[r2SCAN with spin–orbit coupling] orthorhombic LiSrSb in Pnma (remark: The undoped crystal's own electrons and holes change the coefficient by 10 μV/K or more up to 10¹⁸ per cm³ at 900 K, and the second set's often at heavier doping and lower temperature too. Those values hang on the gap, and on giving electrons and holes the same relaxation time. r2SCAN usually makes a gap too narrow. HSE06 gives these bands a gap of 1.01 eV): undoped carriers of each sign (600 K) = 5.8e+15 per cm³, undoped carriers of each sign (900 K) = 2.2e+17 per cm³
[HSE06 with spin–orbit coupling] tetragonal Ca3BN3 in P4/mmm: undoped carriers of each sign (900 K) = 2.4e+16 per cm³
[HSE06 with spin–orbit coupling] monoclinic CuScSeS in C2/m: undoped carriers of each sign (900 K) = 5.3e+15 per cm³
[HSE06 with spin–orbit coupling] hexagonal ZnIn2S4 in P-3m1: undoped carriers of each sign (600 K) = 5.7e+15 per cm³, undoped carriers of each sign (900 K) = 2.3e+17 per cm³
[HSE06 with spin–orbit coupling] weberite-type Ag2Te2O7: undoped carriers of each sign (600 K) = 4.1e+17 per cm³, undoped carriers of each sign (900 K) = 5.8e+18 per cm³
[r2SCAN with spin–orbit coupling] Ba6TeSe3S2 in C2/m: undoped carriers of each sign (900 K) = 4.8e+14 per cm³
[r2SCAN with spin–orbit coupling] hexagonal WSeS in P-6m2 (remark: The undoped crystal's own electrons and holes change the coefficient by 10 μV/K or more up to 10¹⁸ per cm³ at 600 K and up to 10¹⁹ at 900 K, and the second set's often at heavier doping and lower temperature too. Those values hang on the gap, and on giving electrons and holes the same relaxation time. r2SCAN usually makes a gap too narrow. HSE06 gives these bands a gap of 0.98 eV): undoped carriers of each sign (600 K) = 7.9e+16 per cm³, undoped carriers of each sign (900 K) = 1.5e+18 per cm³
[r2SCAN with spin–orbit coupling] SrGaAs in Pnma (remark: The undoped crystal's own electrons and holes change the coefficient by 10 μV/K or more up to 10²⁰ per cm³ at 300 K, up to 10²⁰ at 600 K and up to 10²⁰ at 900 K, and the second set's often at heavier doping and lower temperature too. Those values hang on the overlap, and on giving electrons and holes the same relaxation time. r2SCAN can close a real gap. HSE06 gives these bands no gap): undoped carriers of each sign (300 K) = 3.9e+19 per cm³, undoped carriers of each sign (600 K) = 7.8e+19 per cm³, undoped carriers of each sign (900 K) = 1.4e+20 per cm³
[r2SCAN with spin–orbit coupling] AgAuTe4 in P2/c (remark: The undoped crystal's own electrons and holes change the coefficient by 10 μV/K or more up to 10²⁰ per cm³ at 300 K, up to 10²⁰ at 600 K and up to 10²⁰ at 900 K, and the second set's often at heavier doping and lower temperature too. Those values, of which some even have their sign reversed, hang on the overlap, and on giving electrons and holes the same relaxation time. r2SCAN can close a real gap. HSE06 gives these bands a gap of 0.05 eV): undoped carriers of each sign (300 K) = 2.9e+19 per cm³, undoped carriers of each sign (600 K) = 5.9e+19 per cm³, undoped carriers of each sign (900 K) = 1.2e+20 per cm³
[r2SCAN with spin–orbit coupling] monoclinic AgAsO3 in C2/m (remark: The undoped crystal's own electrons and holes change the coefficient by 10 μV/K or more up to 10¹⁹ per cm³ at 900 K, and the second set's often at heavier doping and lower temperature too. Those values, of which some even have their sign reversed, hang on the gap, and on giving electrons and holes the same relaxation time. r2SCAN usually makes a gap too narrow. HSE06 gives these bands a gap of 1.97 eV): undoped carriers of each sign (600 K) = 2.1e+16 per cm³, undoped carriers of each sign (900 K) = 6.1e+17 per cm³
[HSE06 with spin–orbit coupling] zinc-blende CdTe: undoped carriers of each sign (900 K) = 5.9e+15 per cm³
[HSE06 with spin–orbit coupling] YGaTe3 in Ama2: undoped carriers of each sign (600 K) = 6.2e+15 per cm³, undoped carriers of each sign (900 K) = 2e+17 per cm³